Calculated properties

1. NiSi2 (space group Fm-3m): DFT-r2SCAN volume of the conventional unit cell (12 atoms) 156.0 Å³
2. AlAgCu2 (space group P2/m, no. 10): DFT-PBE volume of the conventional unit cell (4 atoms) 57.02 Å³, volume per atom 14.25 Å³
3. Rh2O3(II)-type In2O3: PET-MAD-S 1.6 (machine-learned potential) volume of the conventional unit cell (Z = 4) 246.5 Å³
4. TiSnSe4O12 (space group P-1, no. 2): DFT-PBEsol volume of the conventional unit cell (18 atoms) 259.9 Å³
5. CuSbTe (space group C2/c, no. 15): DFT-PBEsol (remark: doubtful: two programs disagree under PBEsol) volume of the conventional unit cell (24 atoms) 556.4 Å³
6. Ba3As2P (space group P-62m, no. 189): r2SCAN+rVV10 volume of the conventional unit cell (12 atoms) 416.9 Å³
7. AuO2 (space group Fm-3m, no. 225): PBE+D3(BJ) volume of the conventional unit cell 137.7 Å³, number of atoms in the cell 12
8. Ru3ZrN4 (space group C2/m, no. 12): DFT (LDA) volume of the conventional unit cell (Z = 2) 158.3 Å³
9. RuRhPt4Al6 (space group I4/mmm, no. 139): BEEF-vdW volume of the conventional unit cell (Z = 2) 348.0 Å³, volume per atom 14.50 Å³
10. CaY (space group Pm-3m, no. 221): vdW-DF-cx volume of the conventional unit cell 68.29 Å³, number of formula units Z 1, volume per atom 34.14 Å³
11. Pt2GeNi (space group Pmn21, no. 31): DFT-PBE volume of the conventional unit cell 122.3 Å³, number of formula units Z 2, volume per atom 15.28 Å³
12. CaLaTe2 (space group R-3m, no. 166): r2SCAN+rVV10 volume of the conventional unit cell (hexagonal axes) 392.0 Å³, number of atoms in the cell 12
13. Y2Zn2Tl (space group P4/mbm, no. 127): PET-OMAD-S (machine-learned potential) volume of the conventional unit cell (10 atoms) 221.3 Å³
14. ordered BaSe0.75Te0.25 (space group Pmmm, no. 47): PET-MAD-S 1.6 (machine-learned potential) volume of the conventional unit cell (8 atoms) 306.0 Å³
15. AlN (space group Fm-3m, no. 225): DFT (LDA) volume of the conventional unit cell (Z = 4) 64.54 Å³
16. Fr2SiF6 (space group Fm-3m, no. 225): DFT-HSE06 volume of the conventional unit cell (Z = 4) 780.8 Å³
17. CoPd2ZrO6 (space group P-1, no. 2): r2SCAN+U volume of the conventional unit cell (Z = 2) 227.6 Å³
18. Cu3Sc2AlO6 (space group P-3m1, no. 164): DFT-r2SCAN volume of the conventional unit cell 141.5 Å³, number of atoms in the cell 12
19. B1 InAs: OFR2 volume of the conventional unit cell (Z = 4) 180.4 Å³
20. CuHg2GaS4 (space group I-42m, no. 121): DFT-PBEsol volume of the conventional unit cell 349.7 Å³, number of formula units Z 2
21. GaAlSb2 (space group P-4m2): DFT-PBE volume of the conventional unit cell (4 atoms) 121.6 Å³
22. CsMgTlTe2 (space group C2/m, no. 12): DFT-HSE06 volume of the conventional unit cell 844.1 Å³, number of formula units Z 4, volume per atom 42.20 Å³
23. FeF4 (space group I41md, no. 109): DFT-PBE volume of the conventional unit cell 268.4 Å³, number of formula units Z 4
24. Zn2HfO4 (space group Pbcn, no. 60): DFT-r2SCAN volume of the conventional unit cell 336.0 Å³, number of formula units Z 4